Simulation summary

With PBEsol on HSE06 bands + spin-orbit coupling, we obtain for holes in In7GaP8 (space group F-43m) a drift mobility at 300 K of 180 cm²/(V s), a weighted mobility μw at 300 K of 160 cm²/(V s), a diffusion constant at 300 K of 4.7 cm²/s, a momentum scattering time (300 K) of 61 fs, an acoustic-mode share of the electrical resistance to the nearest 5 per cent of 20 and a m*_cond(300 K) of 0.59 m₀.
With PBEsol on HSE06 bands + spin-orbit coupling, we obtain for holes in HfZr3O8 (space group I-42m) (remark: At their thermal speed the carriers would travel less than 0.5 nm between collisions, so transport in bands, which the calculation assumes, doesn't hold) a carrier drift mobility in the a direction at 300 K of 3.9 cm²/(V s) and a carrier drift mobility in the c direction at 300 K of 5.1 cm²/(V s).